Calculated properties

Formula; Space group; Case; Method; Remark; Electron effective mass [mₑ]
InSbO4; I41md; -; HSE06 with spin-orbit coupling where it matters, over all directions; -; 0.25
C4H8N2S4; C2/m; -; r2SCAN+D3(BJ); doubtful; 1.52
Ba6N6OW2; R-3; -; r2SCAN meta-GGA; -; 1.80
sodium metaaluminate; P63/mmc; -; r2SCAN meta-GGA; -; 0.41
CuF6K2Li; Fm-3m; -; r2SCAN meta-GGA; -; 7.90
Ge3Mg5O12Zn; P1; -; r2SCAN meta-GGA; -; 0.40
FI3Tl4; Immm; -; r2SCAN+rVV10; -; 0.28
C16H26N2S2; P-1; -; r2SCAN+rVV10; -; 4.40
AtI7Pb4; Cm; -; r2SCAN meta-GGA; -; 0.34
AlGaP2Se4Te4; P1; under uniaxial strain of +1% in the [100] direction; TASK; -; 0.73
Ba5SnTe6; C2/m; -; r2SCAN+rVV10; -; 0.41
K3LiS8U3; R-3m; -; r2SCAN+rVV10; -; 4.70
BaSrTiS4; P21/m; -; r2SCAN+rVV10; -; 1.50
CH6BF4N3; R3m; at 6 GPa; rVV10; -; 2.10
Mg6SeTe5; R3; -; HSE06 hybrid DFT; -; 0.20
ClCr3O12Sr5; P63; -; r2SCAN+U; -; 7.20
GaInS3; Cmc21; under uniaxial strain of +1% in the [001] direction; r2SCAN+D3(BJ); -; 0.24
Mg5SeTe4; I-4; -; DFT (PBEsol); -; 0.17
Cl4CsLiNa2; Cmcm; -; r2SCAN+rVV10; -; 0.44
Ba3O8Si2Sr; P-3m1; -; r2SCAN meta-GGA; -; 0.99
Ac2Cs3PmTe6; C2/m; -; r2SCAN+rVV10; -; 0.50
gallium monosulfide; R-3m; [11-20] axis strained by +2.4%, remaining dimensions unchanged; DFT-LDA; doubtful; 0.35
CdMgPbS4Sn; I-4; -; DFT-LDA; -; 0.56
F4K3Tl; Pm-3m; -; DFT (PBEsol); -; 0.68